With r2SCAN+rVV10, we obtain for SrPb2SnTeSe3 [Pmmm] a volume of the unit cell (8 atoms) of 242.8 Å³.
Calculations on Cs2RhBr4F2 [I4/mmm] with r2SCAN+rVV10 yield a unit cell volume of 547.0 Å³, a number of atoms in the cell of 18 and a volume per atom of 30.39 Å³.
With MACE-MPA-0 (machine-learned potential), we obtain for GaAl4As5 [Cm] a volume of the unit cell of 468.9 Å³, a number of atoms in the cell of 20 and a volume per atom of 23.44 Å³.
Calculations on Tm7Ta8VC16 [P-1] with GGA-PBEsol yield a unit cell volume of 388.2 Å³, a number of atoms in the cell of 32 and a volume per atom of 12.13 Å³.
With r²SCAN, we obtain for hexagonal Ni2P a volume of the unit cell of 97.92 Å³ and a number of atoms in the cell of 9.
Calculations on CsInCl3 [Fm-3m] with PET-OMAD-S (machine-learned potential) yield a unit cell volume (40 atoms) of 1289 Å³ and a volume per atom of 32.24 Å³.
With r2SCAN+rVV10, we obtain for La2NiSb4 [P-4m2] a conventional cell volume (7 atoms) of 191.2 Å³.
Calculations on Tl2ZrSe3 [P21/m] with GGA-PBEsol yield a cell volume V (Z = 2) of 325.8 Å³.